First-principles data

Formula; Symmetry; Theory; Remark; Result
PbSi4CGe4; R3m; PET-MAD-S 1.6 (machine-learned potential); -; cell volume (hexagonal axes, Z = 3) 628.9 Å³
Ga2PSb; Cm; MACE-MPA-0+D3(BJ) (machine-learned potential); -; "conventional cell volume 384.5 Å³; number of formula units Z 4"
barium scandium oxide Ba3Sc4O9; R-3; PET-MAD-S 1.6+D3(BJ) (machine-learned potential); -; unit cell volume (hexagonal axes, 48 atoms) 682.2 Å³
magnesium cadmium oxide Mg3CdO4; P-43m; vdW-DF3-opt1; -; "volume of the conventional unit cell 103.3 Å³; number of formula units Z 1"
indium gallium phosphide In2GaP3; P3m1; PET-OMat-S (machine-learned potential); -; "volume of the unit cell 147.5 Å³; number of formula units Z 1; volume per atom 24.58 Å³"
Sc2Ni3Ge; P63/mmc; DFT (PBE); -; "conventional cell volume 172.8 Å³; number of formula units Z 2; volume per atom 14.40 Å³"
CaPt2Ge2; I4/mmm; MACE-MPA-0 (machine-learned potential); -; "unit cell volume (Z = 2) 192.5 Å³; volume per atom 19.25 Å³"
manganese nickel phosphide Mn2NiP; I-4; r2SCAN meta-GGA; -; unit-cell volume (32 atoms) 407.0 Å³
Zr-Cr-Ir-Au compound Zr6Cr3Ir2Au; Cmmm; DFT (PBEsol); -; "conventional cell volume (Z = 2) 411.0 Å³; volume per atom 17.13 Å³"
iridium cobalt silicide IrCoSi2; Pmc21; SevenNet-l3i5 (machine-learned potential); -; "volume of the unit cell 104.0 Å³; number of formula units Z 2"
Fe-Li compound Fe5Li; P4/mmm; DFT (PBEsol); doubtful; volume of the conventional unit cell (6 atoms) 66.90 Å³
AlGa4P3Sb2; Imm2; r2SCAN meta-GGA; -; "unit cell volume 470.6 Å³; number of formula units Z 2"